Calculated properties

Calculations on orthorhombic Ba2UN3 (barium uranium nitride) in #67 with DFT-r2SCAN yield a NN U–N separation of 1.97 Å and a NN Ba–N separation of 2.80 Å.